DFT results

| Formula | Space group | Functional | Remark | Result |
|---|---|---|---|---|
| WO2F2·H2O | Pmn2_1 | r2SCAN+rVV10 | - | unit cell volume 198.4 Å³; number of formula units Z 2; volume per atom 12.40 Å³ |
| LiSi2P3 | Imm2 | r2SCAN meta-GGA | - | unit cell volume 227.9 Å³; number of atoms in the cell 12; volume per atom 18.99 Å³ |
| In3AlN4 | P3m1 | GFN1-xTB (tight binding) | - | cell volume 129.0 Å³; number of formula units Z 1 |
| Al3P2As | P3m1 | PET-MAD-S 1.6 (machine-learned potential) | - | volume of the unit cell 127.8 Å³; number of atoms in the cell 6; volume per atom 21.30 Å³ |
| Ag5Cu2 | I4/mmm | r2SCAN meta-GGA | - | unit-cell volume (Z = 2) 218.8 Å³; volume per atom 15.63 Å³ |
| melilite-type Sr2CdGe2OS6 | - | B3LYP | - | cell volume V 612.5 Å³; number of formula units Z 2 |
| V2MoO8 | Cmm2 | MACE-MPA-0 (machine-learned potential) | - | unit-cell volume (22 atoms) 311.0 Å³; volume per atom 14.13 Å³ |
| ZnWO4 | P2/c | revTPSS | - | volume of the conventional unit cell (12 atoms) 132.8 Å³; volume per atom 11.07 Å³ |
| Cd4SeSPo2 | I-4 | r2SCAN-L | - | unit cell volume 522.4 Å³; number of atoms in the cell 16 |
| Ga2SeS | P-6m2 | PBE+D3(BJ) | - | volume of the unit cell 183.3 Å³; number of atoms in the cell 8 |
| SrRuO3 | I4/mcm | DFT (PBE) | - | unit cell volume (Z = 4) 248.0 Å³ |
| HfTi3Nb2Sb2 | Pmm2 | DFT (PBEsol) | - | conventional cell volume 144.0 Å³; number of formula units Z 1 |
| PbBi | Pm-3m | PBE+D3 | - | volume of the unit cell 63.93 Å³; number of atoms in the cell 2 |
| Mo4CuGeC2 | P-6m2 | HSE12s | - | unit-cell volume (Z = 1) 102.5 Å³; volume per atom 12.81 Å³ |
| BeCdZnS3 | Cm | DFT (PBEsol) | - | unit cell volume (Z = 2) 229.8 Å³ |
| Cs2CuCl4 | Pnma | r2SCAN+U+rVV10 | - | volume of the conventional unit cell (Z = 4) 885.1 Å³ |
| CdI2-type TiCl2 | - | r2SCAN+rVV10 | - | cell volume (Z = 1) 65.07 Å³ |
| KCuSe | P6_3/mmc | r2SCAN+rVV10 | - | cell volume V (6 atoms) 141.3 Å³; volume per atom 23.55 Å³ |
| PuNi5H6 | P3m1 | r2SCAN meta-GGA | - | unit cell volume 97.80 Å³; number of formula units Z 1; volume per atom 8.150 Å³ |
| Pb2CdS2Se | P1 | DFT (PBEsol) | doubtful: it relaxed to a cell whose proportions differ from the given one's by over 8% | unit-cell volume 153.7 Å³; number of formula units Z 1 |
| LiYSe2 | R3m | r2SCAN meta-GGA | - | conventional cell volume (hexagonal axes) 291.0 Å³; number of formula units Z 3; volume per atom 24.25 Å³ |
| C6H4BClFIO2 | P-1 | r2SCAN+rVV10 | - | unit cell volume 795.5 Å³; number of formula units Z 4; volume per atom 12.43 Å³ |
| orthorhombic Bi2Se3 | - | HSE06+D3(BJ) | - | volume of the unit cell 529.9 Å³; number of atoms in the cell 20; volume per atom 26.49 Å³ |
| Sc2BiSbO6 | R3 | r2SCAN meta-GGA | - | conventional cell volume (hexagonal axes, Z = 3) 434.6 Å³ |